| crystal | space group | theory | result |
|---|---|---|---|
| NdMnGeH | P4/nmm, tetragonal | r²SCAN | percentage of solar radiation absorbed by an opaque slab 52 %; VLT (10 nm film) 24 %; width of the energy range where the principal components of Re ε differ in sign 0.00 eV; average imaginary part of the interband relative permittivity (800–2500 nm) 18 |
| CsKAu2Te2 | P-3m1 | r2SCAN+rVV10 | percentage of solar radiation absorbed by an opaque slab 74 %; VLT (10 nm film) 66 %; width of the energy range where the principal components of Re ε differ in sign 0.00 eV; average imaginary part of the interband relative permittivity (800–2500 nm) 6.5 |
| Ba2PdSe | Cmcm, orthorhombic | r2SCAN+rVV10 | percentage of solar radiation absorbed by an opaque slab 69 %; VLT (10 nm film) 53 %; width of the energy range where the principal components of Re ε differ in sign 0.00 eV; average imaginary part of the interband relative permittivity (800–2500 nm) 7.2 |
| Y8C4O3 | C2/m | r²SCAN | percentage of solar radiation absorbed by an opaque slab 64 %; VLT (10 nm film) 50 %; width of the energy range where the principal components of Re ε differ in sign 0.00 eV; average imaginary part of the interband relative permittivity (800–2500 nm) 15 |
| chalcopyrite cadmium tin arsenide | I-42d, tetragonal | r2SCAN+rVV10 | percentage of solar radiation absorbed by an opaque slab 62 %; VLT (10 nm film) 36 %; width of the energy range where the principal components of Re ε differ in sign 0.00 eV; average imaginary part of the interband relative permittivity (800–2500 nm) 3.3 |
| Ca4AgAuN2 | Amm2, orthorhombic | r²SCAN | percentage of solar radiation absorbed by an opaque slab 55 %; VLT (10 nm film) 34 %; width of the energy range where the principal components of Re ε differ in sign 0.56 eV; average imaginary part of the interband relative permittivity (800–2500 nm) 7.5 |
| BaSr2Al2Sb4 | C2/m, monoclinic | r2SCAN+rVV10 | percentage of solar radiation absorbed by an opaque slab 61 %; VLT (10 nm film) 37 %; width of the energy range where the principal components of Re ε differ in sign 0.00 eV; average imaginary part of the interband relative permittivity (800–2500 nm) 4.3 |
| YbBeH4 | C2/c | r²SCAN | percentage of solar radiation absorbed by an opaque slab 78 %; VLT (10 nm film) 71 %; width of the energy range where the principal components of Re ε differ in sign 0.00 eV; average imaginary part of the interband relative permittivity (800–2500 nm) 7.7 |
| NiGeSe | Pca2_1, orthorhombic | r²SCAN | percentage of solar radiation absorbed by an opaque slab 45 %; VLT (10 nm film) 13 %; width of the energy range where the principal components of Re ε differ in sign 0.00 eV; average imaginary part of the interband relative permittivity (800–2500 nm) 17 |
| Sc2ZrSe4 | C2/m, monoclinic | r²SCAN | percentage of solar radiation absorbed by an opaque slab 65 %; VLT (10 nm film) 68 %; width of the energy range where the principal components of Re ε differ in sign 0.00 eV; average imaginary part of the interband relative permittivity (800–2500 nm) 17 |
| HfNbMoAl | F-43m | r²SCAN | percentage of solar radiation absorbed by an opaque slab 42 %; VLT (10 nm film) 24 %; average imaginary part of the interband relative permittivity (800–2500 nm) 52 |
| Ti2MoFe5B2 | P4/mbm | r²SCAN | percentage of solar radiation absorbed by an opaque slab 39 %; VLT (10 nm film) 9 %; width of the energy range where the principal components of Re ε differ in sign 0.00 eV; average imaginary part of the interband relative permittivity (800–2500 nm) 27 |
| TiF | R-3m | r2SCAN+U+rVV10 | percentage of solar radiation absorbed by an opaque slab 63 %; VLT (10 nm film) 37 %; width of the energy range where the principal components of Re ε differ in sign 0.00 eV; average imaginary part of the interband relative permittivity (800–2500 nm) 6.0 |